{"compound": "film of V(110) [Im3̄m] on CaF₂(111) [Fm3̄m]", "method": "r2SCAN+rVV10 with HSE06 band edges", "remark": "this method failed a lab check: a barrier's change between two metals on one substrate", "E_c − E_F at the interface [eV]": 2.96, "E_F − E_v at the interface [eV]": 6.53}
{"compound": "I4/mcm Ir3Si(001) on P2/c YTaO4(001)", "method": "r2SCAN+rVV10 with HSE06 band edges", "remark": "this method failed a lab check: a barrier's change between two metals on one substrate", "E_c − E_F at the interface [eV]": 2.15, "E_F − E_v at the interface [eV]": 3.48}
{"compound": "Pm-3m ScPd3(100) on P63/mmc MnTe(10-12)", "method": "r2SCAN+rVV10 with HSE06 band edges", "remark": "this method failed a lab check: a barrier's change between two metals on one substrate", "E_c − E_F at the interface [eV]": 0.58, "E_F − E_v at the interface [eV]": 0.49}
{"compound": "Ba on AlAs(110)", "method": "r2SCAN with HSE06 band edges", "remark": "this method failed a lab check: a barrier's change between two contacts on one III–V crystal; this method failed a lab check: a barrier's change between two nitrides or other such compounds on Si or Ge", "E_c − E_F at the interface [eV]": 0.638, "E_F − E_v at the interface [eV]": 1.35}
{"compound": "Ni3Sn4 on GaSb(110)", "method": "r2SCAN with HSE06 band edges", "remark": "this method failed its lab check", "E_c − E_F at the interface [eV]": 0.37, "E_F − E_v at the interface [eV]": 0.17}
{"compound": "a-Si₀.₉B₀.₁O₁.₉₅ deposited on 4H-SiC", "method": "r2SCAN with hybrid band edges", "remark": "a learned potential made the glass; this method failed a lab check: barrier for electrons", "electron barrier height [eV]": 3.138}
{"compound": "film of Ti₅Si₃(0001) [P6₃/mcm] on HfO₂(111) [Fm3̄m]", "method": "r2SCAN+rVV10 with HSE06 band edges", "remark": "this method failed a lab check: a barrier's change between two metals on one substrate", "E_c − E_F at the interface [eV]": 1.05, "E_F − E_v at the interface [eV]": 4.38}
{"compound": "Pm-3m Cu3Au(100) on Cmce Bi2TeO6(010)", "method": "r2SCAN+rVV10 with HSE06 band edges", "remark": "this method failed a lab check: a barrier's change between two metals on one substrate", "E_c − E_F at the interface [eV]": 0.291, "E_F − E_v at the interface [eV]": 2.67}
{"compound": "film of Nb₃B₂(100) [P4/mbm] on GaSb(110) [F4̄3m]", "method": "r2SCAN+rVV10 with HSE06 band edges", "remark": "this method failed a lab check: a barrier's change between two metals on one substrate", "E_c − E_F at the interface [eV]": 0.31, "E_F − E_v at the interface [eV]": 0.30}
{"compound": "Zr₃In on InP(100)", "method": "r2SCAN with HSE06 band edges", "remark": "this method failed its lab check", "E_c − E_F at the interface [eV]": 0.17, "E_F − E_v at the interface [eV]": 1.17}
{"compound": "film of RuO₂(100) [P4₂/mnm] on AlP(110) [F4̄3m]", "method": "r2SCAN+rVV10 with HSE06 band edges", "remark": "this method failed a lab check: a barrier's change between two metals on one substrate", "E_c − E_F at the interface [eV]": 1.17, "E_F − E_v at the interface [eV]": 1.09}
{"compound": "CaPb₃ on AlSb(001)", "method": "r2SCAN with HSE06 band edges", "remark": "this method failed its lab check", "E_c − E_F at the interface [eV]": 0.60, "E_F − E_v at the interface [eV]": 0.97}